First-principles data

tetragonal La5Ru2Au (I4/mcm) / DFT (r2SCAN) / resistivity times mean free path along worst axis 27.5 ×10⁻¹⁶ Ω m²
orthorhombic Pd3GaBi2 (Cmc21) / DFT (r2SCAN) / resistivity times mean free path along worst axis 27.0 ×10⁻¹⁶ Ω m²
monoclinic Ba3PtGe3 (C2/m) / DFT (r2SCAN) / resistivity times mean free path along worst axis 137 ×10⁻¹⁶ Ω m²
monoclinic Cs2Tl3Bi (C2/c) / DFT (r2SCAN) / resistivity times mean free path along worst axis 526 ×10⁻¹⁶ Ω m²